With r2SCAN, we obtain for RbSnH3 (Pnma) an electron effective mass m_n* (density of states) of 0.80 m_e, an effective density of states in the conduction band at room temperature of 1.8e+19 per cm³, an energy separation between the two lowest conduction bands of 0.13 eV, a m_h* of 2.0 m_e, a hole DOS mass m_dh of 4.7 m_e and an effective density of states in the valence band at room temperature of 2.5e+20 per cm³.
With r2SCAN, we obtain for MnLi3NaH6 (R-3m) an electron effective mass m_n* (density of states) of 4.7 m_e, an effective density of states in the conduction band at room temperature of 2.6e+20 per cm³, a spacing of the two lowest conduction bands in the spin channel of the CBM of 1.05 eV, a m_h* of 48 m_e, a hole DOS mass m_dh of 33 m_e and an effective density of states in the valence band at room temperature of 4.8e+21 per cm³.